First-principles data

Within DFT-r2SCAN, MnPd3Ag2 in Cmmm is found to have a shortest Mn–Pd distance of 2.68 Å and a shortest Pd–Ag distance of 2.72 Å.
Within DFT-r2SCAN, NiHfSi in P63mc, no. 186 is found to have a shortest Ni–Si distance of 2.38 Å and a shortest Hf–Ni distance of 2.57 Å.
Within DFT-r2SCAN, SnNiTe in Pmn21, no. 31 is found to have a shortest Ni–Te distance of 2.55 Å and a shortest Ni–Sn distance of 2.57 Å.